| formula | method | remark | W_sep [J/m²] | W_adh (upper limit 2 × metal surface energy) [J/m²] | equilibrium contact angle [°] |
|---|---|---|---|---|---|
| Pd(111) on Hf-ended HfB2(0001) (aluminium diboride structure) | r2SCAN+rVV10 | this method failed its lab check | 5.79 | 3.78 | 0 |